Q: What does DFT (r2SCAN) give for Ta5VCr2 in #139?
A: The V/N is 15.8 Å³ per atom.

Q: What does r²SCAN+rVV10 give for La4Se2Cl3 in #164?
A: The V/N is 28.0 Å³ per atom.

Task: estimate the DFT (r2SCAN) result for Ca2Ir3O8 in #166.
Answer: V/N 13.0 Å³ per atom

Q: What does DFT-PBEsol give for HfZrSiP in #187?
A: The V/N is 18.4 Å³ per atom.

Task: estimate the hybrid DFT (HSE06) result for Mg8Pt4Pd2ZnCu in #10.
Answer: V/N 15.8 Å³ per atom

Q: What does hybrid DFT (HSE06) give for Na2ScO6I in #148?
A: The V/N is 11.6 Å³ per atom.

Task: estimate the DFT (r2SCAN) result for SrThCu2Ge2 in #164.
Answer: V/N 22.0 Å³ per atom

Task: estimate the DFT (r2SCAN) result for BaCaGeO4 in P21/m.
Answer: V/N 16.1 Å³ per atom